DFT results

Calculations on neutral v_Ba in rhombohedral Ba₃NaSbO₆ [R3̄c] (relative to the pure elements, supercell of 44 atoms) with optPBE-vdW (remark: doubtful: it includes the strain energy of another functional's geometry) yield a formation energy of 8.38 eV.
With rSCAN, we obtain for neutral Oᵢ in monoclinic W₆Ta₅Ti [C2/m] (relative to the pure elements, supercell of 24 atoms) (remark: doubtful: it includes the strain energy of another functional's geometry) a formation energy of -2.98 eV.
With r2SCAN+rVV10, we obtain for neutral v_Pb in rhombohedral SnPbTe₂ [R3m] (Pb-rich) a formation energy of 0.73 eV.
Calculations on neutral v_Al in triclinic Al₁₇CuBa₇Se₃₂ [P1] (Al-rich) with r2SCAN yield a formation energy of 0.28 eV.
Calculations on a neutral Si vacancy in LuFe2Si2 [I4/mmm] (25-atom cell, from the pure elements) with PBEsol yield a formation energy of 3.46 eV.
With PBEsol, we obtain for neutral In_Se in triclinic In₂CdSeTe₃ [P1] (relative to the pure elements, supercell of 35 atoms) a formation energy of 2.21 eV.
Calculations on a neutral Mg vacancy (next to 10 Mg and 2 Ni) in Mg5Ni [P-62m] (36-atom cell, Ni-rich) with MACE-MPA-0 (machine-learned potential) yield a formation energy of 0.57 eV.
With PBEsol, we obtain for a neutral Mg-on-Zn antisite in Mg5AuZn2 [Fmmm] (32-atom cell, from the pure elements) a formation energy of 0.85 eV.
With r2SCAN, we obtain for neutral Ba_Zn in rhombohedral ZnBa₃O₄ [R3̄c] (relative to the pure elements, supercell of 32 atoms) a formation energy of 0.11 eV.
Calculations on neutral Sb_Se in monoclinic Sc₆Sb₃AsSe₂ [C2/m] (relative to the pure elements, supercell of 36 atoms) with HSE06 (remark: doubtful: it includes the strain energy of another functional's geometry) yield a formation energy of 1.28 eV.
With r2SCAN, we obtain for neutral v_Hf (site 2 of 2) in hexagonal InZnHf₄N₂ [P6̄m2] (relative to the pure elements, supercell of 32 atoms) a formation energy of 3.32 eV.
Calculations on neutral v_Si in orthorhombic IrTiSi [Pnma] (relative to the pure elements, supercell of 24 atoms) with PET-OMat-S (machine-learned potential) yield a formation energy of 3.16 eV.
Calculations on neutral La_Ba in rhombohedral LaBaTe₂ [R3m] (relative to the pure elements, supercell of 28 atoms) with r2SCAN+SOC (remark: doubtful: it includes the strain energy of another functional's geometry) yield a formation energy of 0.65 eV.
Calculations on a neutral Pt-on-Pd antisite in Y3PtPd2Sn3 [P31m] (27-atom cell, from the pure elements) with MACE-MPA-0 (machine-learned potential) yield a formation energy of -0.53 eV.
Calculations on neutral v_P in orthorhombic B₄PAs₂Sb [Pmm2] (relative to the pure elements, supercell of 32 atoms) with vdW-DF-cx (remark: doubtful: it includes the strain energy of another functional's geometry) yield a formation energy of 5.75 eV.
Calculations on neutral v_O in Ruddlesden-Popper dibarium stannate (O-rich growth conditions, 4c site at fractional coordinates (0, 0.5, 0)) with r2SCAN yield a formation energy of 4.78 eV.